First-principles data

| compound | symmetry | system | method | lattice thermal conductivity (a) [W/(m K)] | lattice thermal conductivity (b) [W/(m K)] | lattice thermal conductivity (c) [W/(m K)] |
|---|---|---|---|---|---|---|
| PtP2S6 | C2 | at 300 K | r2SCAN+rVV10 | 16 | 15 | 3.5 |
| Y2O2(CN2) | P63/mmc | at 300 K | r2SCAN meta-GGA | 11 | 11 | 5.5 |